Calculated properties

At the HSE06 level, HfFe4Zr [F-43m] shows a total spin moment per formula unit of 7.88 μB.
At the r2SCAN level, intermetallic TaMnPd₂ [I4/mmm] (remark: not the ground state) shows a total spin moment per formula unit of 3.18 μB.
At the PBE level, the bismuth manganese sulfide Bi₄MnS₇ [C2/m] shows a total spin moment per formula unit of 0.00 μB.
According to r2SCANh, Hg8Zn7SnO16 [C2/m] has a total spin moment per formula unit of 0.00 μB.
At the LDA level, the cobalt iodide CoI₂ [P3̄m1] (remark: other calculations of this phase find no net moment) shows a total spin moment per formula unit of 1.01 μB.
According to r2SCAN, the iron rhodium oxide FeRh₂O₆ [P4₂/mnm] has a total spin moment per formula unit of 0.25 μB.
According to r2SCAN+rVV10, CaPtF6 [R-3] has a total spin moment per formula unit of 0.00 μB.
According to r2SCAN+rVV10, CsZnBrCl₂ [Pnma] has a total spin moment per formula unit of 0.00 μB.
At the r2SCAN level, WAlSi [P4/nmm] shows a total spin moment per formula unit of 0.00 μB.
At the r2SCAN level, the tantalum beryllium boride Ta₂Be₃B [Pmm2] shows a total spin moment per formula unit of 0.00 μB.
At the r2SCAN-L level, MnAuCoGe [F-43m] (remark: another spin order may be lower) shows a total spin moment per formula unit of 5.85 μB.
At the LDA level, the lanthanum silicide La₅Si₃ [P6₃/mcm] shows a total spin moment per formula unit of 0.00 μB.
According to r2SCAN, FeRuRh2 [P4/mmm] has a total spin moment per formula unit of 0.00 μB.
At the r2SCAN+rVV10 level, Rb₂PtCl₂F₄ [I4/mmm] shows a total spin moment per formula unit of 0.00 μB.
At the PW91 level, high-temperature hexagonal CsCuCl₃ shows a total spin moment per formula unit of 1.00 μB.
At the r2SCAN level, LiBO₂ [I4̄2d] shows a total spin moment per formula unit of 0.00 μB.